crystal	space group	functional	result
Y<sub>2</sub>ZrSi<sub>2</sub>	P4/mbm, no. 127	DFT-r2SCAN	maximum ρλ over the transport axes 46.1 ×10⁻¹⁶ Ω m²
Ca<sub>5</sub>Zn<sub>2</sub>Al	I4/mcm, no. 140	DFT-r2SCAN	maximum ρλ over the transport axes 32.4 ×10⁻¹⁶ Ω m²; spin polarization of the current 27 %
Sc4Ru2PtSn	R-3m	DFT-r2SCAN	maximum ρλ over the transport axes 19.7 ×10⁻¹⁶ Ω m²
Ho<sub>5</sub>NiPb<sub>3</sub>	P6<sub>3</sub>/mcm, no. 193	DFT-r2SCAN	maximum ρλ over the transport axes 37.9 ×10⁻¹⁶ Ω m²
La<sub>2</sub>Zn<sub>4</sub>GeSi<sub>3</sub>	P-4m2, no. 115	DFT-r2SCAN	maximum ρλ over the transport axes 90.1 ×10⁻¹⁶ Ω m²
VCo<sub>4</sub>Ga<sub>5</sub>	P4/mmm, no. 123	DFT-r2SCAN	maximum ρλ over the transport axes 42.3 ×10⁻¹⁶ Ω m²
ScNi<sub>6</sub>Si<sub>4</sub>	P-6m2, no. 187	DFT-r2SCAN	maximum ρλ over the transport axes 23.0 ×10⁻¹⁶ Ω m²
LaCu3Si	I4mm	DFT-r2SCAN	maximum ρλ over the transport axes 13.5 ×10⁻¹⁶ Ω m²
CaYIn<sub>6</sub>	P4/mmm, no. 123	DFT-r2SCAN	maximum ρλ over the transport axes 12.8 ×10⁻¹⁶ Ω m²
Y<sub>2</sub>RuIr	P4/mmm, no. 123	DFT-r2SCAN	maximum ρλ over the transport axes 11.8 ×10⁻¹⁶ Ω m²
La<sub>3</sub>MgPd<sub>2</sub>	P4/mmm, no. 123	DFT-r2SCAN	maximum ρλ over the transport axes 17.4 ×10⁻¹⁶ Ω m²
Zn<sub>5</sub>GaAl<sub>2</sub>	Immm, no. 71	DFT-r2SCAN	maximum ρλ over the transport axes 9.66 ×10⁻¹⁶ Ω m²
ZnInSn	P-1, no. 2	DFT-r2SCAN	maximum ρλ over the transport axes 12.0 ×10⁻¹⁶ Ω m²
Sr<sub>2</sub>RuRh<sub>3</sub>Si<sub>4</sub>	P-4m2, no. 115	DFT-r2SCAN	maximum ρλ over the transport axes 22.7 ×10⁻¹⁶ Ω m²
Mg5In	Cmmm	DFT-r2SCAN	maximum ρλ over the transport axes 10.7 ×10⁻¹⁶ Ω m²
Mg3InSn2	C2/c	DFT-r2SCAN	maximum ρλ over the transport axes 25.8 ×10⁻¹⁶ Ω m²
Sr<sub>4</sub>InO<sub>5</sub>	I4, no. 79	DFT-r2SCAN	maximum ρλ over the transport axes 569 ×10⁻¹⁶ Ω m²
Sc2Rh5InB2	P4/mbm	DFT-r2SCAN	maximum ρλ over the transport axes 44.6 ×10⁻¹⁶ Ω m²
Cu<sub>3</sub>InTe<sub>4</sub>	P-4m2, no. 115	r2SCAN+rVV10	maximum ρλ over the transport axes 60.9 ×10⁻¹⁶ Ω m²
YPdAl	Pbcm, no. 57	DFT-r2SCAN	maximum ρλ over the transport axes 21.2 ×10⁻¹⁶ Ω m²
ScZr3Ti2	P-62m	DFT-r2SCAN	maximum ρλ over the transport axes 32.8 ×10⁻¹⁶ Ω m²
YScNi2B2C2	P4mm	DFT-r2SCAN	maximum ρλ over the transport axes 26.8 ×10⁻¹⁶ Ω m²
Sc<sub>2</sub>MnFe<sub>5</sub>B<sub>2</sub>	P4/mbm, no. 127	DFT-r2SCAN	maximum ρλ over the transport axes 27.9 ×10⁻¹⁶ Ω m²; spin polarization of the current 42 %
CaLaPd<sub>5</sub>Sb<sub>2</sub>	P4/mmm, no. 123	DFT-r2SCAN	maximum ρλ over the transport axes 27.9 ×10⁻¹⁶ Ω m²
CoIr	I41/amd	DFT-r2SCAN	maximum ρλ over the transport axes 7.51 ×10⁻¹⁶ Ω m²; spin polarization of the current -29 %
Sc<sub>3</sub>Ni<sub>4</sub>As<sub>4</sub>	Pm, no. 6	DFT-r2SCAN	maximum ρλ over the transport axes 37.2 ×10⁻¹⁶ Ω m²
Y<sub>4</sub>CoPd<sub>3</sub>	P4/mmm, no. 123	DFT-r2SCAN	maximum ρλ over the transport axes 29.3 ×10⁻¹⁶ Ω m²
Sc<sub>2</sub>Pd<sub>4</sub>GaSi	Amm2, no. 38	DFT-r2SCAN	maximum ρλ over the transport axes 39.1 ×10⁻¹⁶ Ω m²
Pt<sub>3</sub>Ga<sub>2</sub>Sb	Cmcm, no. 63	DFT-r2SCAN	maximum ρλ over the transport axes 15.5 ×10⁻¹⁶ Ω m²
Hf<sub>6</sub>NbIn<sub>5</sub>	Cmmm, no. 65	DFT-r2SCAN	maximum ρλ over the transport axes 24.8 ×10⁻¹⁶ Ω m²
Ca<sub>2</sub>Cu<sub>3</sub>Zn<sub>4</sub>	Fmmm, no. 69	DFT-r2SCAN	maximum ρλ over the transport axes 13.5 ×10⁻¹⁶ Ω m²
MnFe<sub>2</sub>Ru	I4/mmm, no. 139	DFT-r2SCAN	maximum ρλ over the transport axes 11.1 ×10⁻¹⁶ Ω m²; spin polarization of the current -32 %